Computed values

We ran DFT (r2SCAN) on Rh₂SnBi in No. 26 and found that its Bi 6s PDOS per atom integrated over occupied states is 1.7, its EF-referenced center of mass of the occupied Bi 6s partial DOS is -11.51 eV, its Bi 6p PDOS per atom integrated over occupied states is 3.0 and its EF-referenced center of mass of the occupied Bi 6p partial DOS is -3.71 eV.
We ran DFT (r2SCAN) on Tl₂Hg₃Te₄ in No. 15 and found that its a-axis length is 13.034 Å, its cell length b is 7.421 Å, its c lattice constant is 14.250 Å and its angle between the a and c axes is 117.24 degrees.
We ran r2SCAN+rVV10 with HSE06 band edges on hexagonal BaAgP(0001) covered by GaSe(0001) (P6̄m2) and found that its VBO (GaSe relative to BaAgP) is -1.54 eV and its CBO (GaSe relative to BaAgP) is -0.493 eV.
We ran r2SCAN+rVV10 on Cs₂NaZrCl₆ in No. 225 and found that its E above hull is 16 meV per atom, its cohesive energy Ec is 3.93 eV atom⁻¹ and its mass per unit volume is 3.40 g/cm3.
We ran PBEsol + spin-orbit coupling on LiLaSn₂ in No. 63 and found that its intrinsic resistivity at 300 K is 50.0 μΩ·cm.
When V₆MoSi in No. 200 is calculated with DFT (r2SCAN), the 11 component of the elastic stiffness tensor in Voigt notation is 307 GPa, the 12 component of the elastic stiffness tensor in Voigt notation is 155 GPa and the 44 component of the elastic stiffness tensor in Voigt notation is 73.7 GPa.
We ran r2SCAN + spin-orbit coupling on Hf3Co2Ni in Cmmm and found that its cobalt orbital moment m_orb for S ∥ a is 0.066 Bohr magnetons, its nickel orbital moment m_orb for S ∥ a is 0.033 Bohr magnetons, its mL(Co) with spins along the c direction is 0.068 Bohr magnetons and its mL(Ni) with spins along the c direction is 0.037 Bohr magnetons.
We ran r2SCAN+rVV10 on AgAuI₂Cl₂ in No. 15 and found that its in-plane electron effective mass is 1.7 m_e, its conduction-band density-of-states effective mass is 1.9 m_e, its electron effective density of states (Nc) at room temperature is 6.4e+19 per cm³, its energy separation to the next conduction band is 0.16 eV, its effective mass of a hole (m*h) is 2.2 m_e and its in-plane effective mass of holes is 2.2 m_e.
We ran DFT (r2SCAN) on LaAl₂Si₂ in No. 164 and found that its 300 K lattice-scattering resistivity in the basal plane is 14.68 μΩ·cm, its 300 K lattice-scattering resistivity along c is 88.03 μΩ·cm, its electron-phonon coupling constant λ is 0.332 and its 300 K electron mean free path is 9.115 nm.
We ran DFT (r2SCAN) on LaMg₅Sn₂ in No. 71 and found that its 44 component of the elastic stiffness tensor in Voigt notation is 28.3 GPa, its 55 component of the elastic stiffness tensor in Voigt notation is 45.0 GPa and its 66 component of the elastic stiffness tensor in Voigt notation is 5.7 GPa.
When BaCaZnP₂ in No. 36 is calculated with r2SCAN+rVV10, the compression modulus is 54 GPa.
We ran DFT (r2SCAN) on YMgCuIn in No. 216 and found that its CIE 1976 lightness is 73, its color coordinate a* is 0.00, its yellowness (b*) is -9 and its C*ab is 9.
We ran r2SCAN + spin-orbit coupling on conduction electrons in anti-K2NiF4-type Sr₄P₂O and found that its thermoelectric power at room temperature and a carrier density of 1e+18 cm⁻³ is -363 μV K⁻¹, its thermoelectric power at room temperature and a carrier density of 1e+19 cm⁻³ is -177 μV K⁻¹ and its thermoelectric power at room temperature and a carrier density of 1e+20 cm⁻³ is -53 μV K⁻¹.
We ran r2SCAN+rVV10 with HSE06 band edges on Pnma YScO3(001) on P-3m1 BaMg2Sb2(10-11) and found that its VBO (YScO₃ relative to BaMg₂Sb₂) is -2.95 eV and its CBO (YScO₃ relative to BaMg₂Sb₂) is 2.19 eV.
We ran DFT (r2SCAN) on the (001) surface of BaP2O6 in P212121 (ending in O over O and P) and found that its shift of the outer O atoms toward the vacuum, relative to the slab midplane is -0.21 Å.
We ran DFT (PBEsol) on PdCo₃Si₄ in No. 146 (remark: without LO-TO splitting) and found that its maximum zone-center phonon frequency (no LO-TO splitting) is 411 cm^-1.